Computed values

PmOI (#129) by r2SCAN+rVV10 => unit cell volume (Z = 2) 149.9 Å³
TiCoCuSn (#216) by MN15 => unit-cell volume (Z = 4) 219.1 Å³